Computed values

Task: estimate the r2SCAN+rVV10 result for CsHf8Nb8Si16Sb9Te7 [Cm].
Answer: flatness of the Wulff polyhedron 6.86, surface energy weighted by Wulff facet area fractions 0.44 J/m^2 and E_f of a 5 nm nanoparticle -0.484 eV/atom

Q: What does DFT (r2SCAN) give for LaY2Co [Pnma]?
A: The flatness of the Wulff polyhedron is 1.004, the relative area of the most exposed facet family in the Wulff construction is 21 %, the surface energy weighted by Wulff facet area fractions is 0.97 J/m^2, the E_f of a 5 nm nanoparticle is 0.161 eV/atom and the sphericity Ψ of the equilibrium particle shape is 0.96.